First-principles data

Formula; Space group; Theory; Result
CaScRh; P4/nmm; r2SCAN; "Ca 3d partial density of states at the Fermi level per eV per Ca atom 0.24; Sc 3d partial density of states at the Fermi level per eV per Sc atom 0.44; Rh 4d partial density of states at the Fermi level per eV per Rh atom 0.21"
intermetallic CaCuAgIn; No. 216; r2SCAN; "Ca 3d partial density of states at the Fermi level per eV per Ca atom 0.48; Cu 3d partial density of states at the Fermi level per eV per Cu atom 0.10; Ag 4d partial density of states at the Fermi level per eV per Ag atom 0.056; In 5s partial density of states at the Fermi level per eV per In atom 0.036; In 5p partial density of states at the Fermi level per eV per In atom 0.72"
intermetallic Ag₆Zn₆Ga; No. 191; r2SCAN; "Ag 4d partial density of states at the Fermi level per eV per Ag atom 0.036; Zn 3d partial density of states at the Fermi level per eV per Zn atom 0.005; Ga 4s partial density of states at the Fermi level per eV per Ga atom 0.088; Ga 4p partial density of states at the Fermi level per eV per Ga atom 0.50"
Ba₆Bi₃O₂ (barium bismuth oxide); No. 139; r²SCAN+rVV10; "Ba 5d partial density of states at the Fermi level per eV per Ba atom 0.18; Bi 6s partial density of states at the Fermi level per eV per Bi atom 0.003; Bi 6p partial density of states at the Fermi level per eV per Bi atom 1.48; O 2p partial density of states at the Fermi level per eV per O atom 0.048"
intermetallic BaMgPtAg; No. 160; r2SCAN; "Ba 5d partial density of states at the Fermi level per eV per Ba atom 0.43; Pt 5d partial density of states at the Fermi level per eV per Pt atom 0.14; Ag 4d partial density of states at the Fermi level per eV per Ag atom 0.022"
Si₂Te; No. 63; r²SCAN+rVV10; "Si 3p partial density of states at the Fermi level per eV per Si atom 0.044; Te 5s partial density of states at the Fermi level per eV per Te atom 0.004; Te 5p partial density of states at the Fermi level per eV per Te atom 0.091"
LaNi₆As₄ (lanthanum nickel arsenide); No. 187; r2SCAN; "La 5d partial density of states at the Fermi level per eV per La atom 0.28; La 4f partial density of states at the Fermi level per eV per La atom 0.082; Ni 3d partial density of states at the Fermi level per eV per Ni atom 0.51; As 4s partial density of states at the Fermi level per eV per As atom 0.053; As 4p partial density of states at the Fermi level per eV per As atom 0.29"
InAs₃ (indium arsenide); No. 166; r2SCAN; "In 5s partial density of states at the Fermi level per eV per In atom 0.043; In 5p partial density of states at the Fermi level per eV per In atom 0.082; As 4s partial density of states at the Fermi level per eV per As atom 0.010; As 4p partial density of states at the Fermi level per eV per As atom 0.21"
η-Zr₄Cu₂O; -; r2SCAN; "Zr 4d partial density of states at the Fermi level per eV per Zr atom 0.82; Cu 3d partial density of states at the Fermi level per eV per Cu atom 0.14; O 2p partial density of states at the Fermi level per eV per O atom 0.042"
intermetallic Zr₂Pt₂Al; No. 127; r2SCAN; "Zr 4d partial density of states at the Fermi level per eV per Zr atom 0.73; Pt 5d partial density of states at the Fermi level per eV per Pt atom 0.18; Al 3p partial density of states at the Fermi level per eV per Al atom 0.36"
intermetallic Ca₂ZnIn; No. 225; r2SCAN; "Ca 3d partial density of states at the Fermi level per eV per Ca atom 0.39; Zn 3d partial density of states at the Fermi level per eV per Zn atom 0.007; In 5s partial density of states at the Fermi level per eV per In atom 0.018; In 5p partial density of states at the Fermi level per eV per In atom 0.82"
intermetallic LaMg₅In₇; No. 44; r2SCAN; "La 5d partial density of states at the Fermi level per eV per La atom 0.61; La 4f partial density of states at the Fermi level per eV per La atom 0.19; In 5s partial density of states at the Fermi level per eV per In atom 0.11; In 5p partial density of states at the Fermi level per eV per In atom 0.35"
intermetallic BaAu₉In₂; No. 166; r2SCAN; "Ba 5d partial density of states at the Fermi level per eV per Ba atom 0.39; Au 5d partial density of states at the Fermi level per eV per Au atom 0.090; In 5s partial density of states at the Fermi level per eV per In atom 0.16; In 5p partial density of states at the Fermi level per eV per In atom 0.48"
SrRh4As12; Im-3; r2SCAN; "Sr 4d partial density of states at the Fermi level per eV per Sr atom 0.26; Rh 4d partial density of states at the Fermi level per eV per Rh atom 0.73; As 4s partial density of states at the Fermi level per eV per As atom 0.13; As 4p partial density of states at the Fermi level per eV per As atom 0.32"
intermetallic CaAu₂Al; No. 166; r2SCAN; "Ca 3d partial density of states at the Fermi level per eV per Ca atom 0.29; Au 5d partial density of states at the Fermi level per eV per Au atom 0.074; Al 3p partial density of states at the Fermi level per eV per Al atom 0.72"
LaCu4Zn; F-43m; r2SCAN; "La 5d partial density of states at the Fermi level per eV per La atom 0.73; La 4f partial density of states at the Fermi level per eV per La atom 0.17; Cu 3d partial density of states at the Fermi level per eV per Cu atom 0.14; Zn 3d partial density of states at the Fermi level per eV per Zn atom 0.004"
Er₄Ir₇Ge₆ (erbium iridium germanide); No. 229; r2SCAN; "Er 5d partial density of states at the Fermi level per eV per Er atom 0.34; Ir 5d partial density of states at the Fermi level per eV per Ir atom 0.35; Ge 4s partial density of states at the Fermi level per eV per Ge atom 0.008; Ge 4p partial density of states at the Fermi level per eV per Ge atom 0.11"
Ba2CoIrGa6; R-3m; r2SCAN; "Ba 5d partial density of states at the Fermi level per eV per Ba atom 0.21; Co 3d partial density of states at the Fermi level per eV per Co atom 0.74; Ir 5d partial density of states at the Fermi level per eV per Ir atom 0.27; Ga 4s partial density of states at the Fermi level per eV per Ga atom 0.010; Ga 4p partial density of states at the Fermi level per eV per Ga atom 0.17"
Hf5ZrIn6; Immm; r2SCAN; "Hf 5d partial density of states at the Fermi level per eV per Hf atom 0.89; Zr 4d partial density of states at the Fermi level per eV per Zr atom 0.92; In 5s partial density of states at the Fermi level per eV per In atom 0.023; In 5p partial density of states at the Fermi level per eV per In atom 0.18"
HgPd₂PtO₆ (mercury palladium platinum oxide); No. 65; r2SCAN; "Hg 5d partial density of states at the Fermi level per eV per Hg atom 0.013; Pd 4d partial density of states at the Fermi level per eV per Pd atom 0.22; Pt 5d partial density of states at the Fermi level per eV per Pt atom 0.43; O 2p partial density of states at the Fermi level per eV per O atom 0.084"
Tb2Co3Si5; Ibam; r2SCAN; "Tb 5d partial density of states at the Fermi level per eV per Tb atom 0.47; Co 3d partial density of states at the Fermi level per eV per Co atom 0.72; Si 3p partial density of states at the Fermi level per eV per Si atom 0.22"
intermetallic Hf₄Zn; No. 139; r2SCAN; "Hf 5d partial density of states at the Fermi level per eV per Hf atom 1.06; Zn 3d partial density of states at the Fermi level per eV per Zn atom 0.017"
BaPt₂P₂ (barium platinum phosphide); No. 129; r2SCAN; "Ba 5d partial density of states at the Fermi level per eV per Ba atom 0.60; Pt 5d partial density of states at the Fermi level per eV per Pt atom 0.36; P 3p partial density of states at the Fermi level per eV per P atom 0.45"
TiPd₉Sb₂ (titanium palladium antimonide); No. 123; r2SCAN; "Ti 3d partial density of states at the Fermi level per eV per Ti atom 0.99; Pd 4d partial density of states at the Fermi level per eV per Pd atom 0.40; Sb 5s partial density of states at the Fermi level per eV per Sb atom 0.036; Sb 5p partial density of states at the Fermi level per eV per Sb atom 0.97"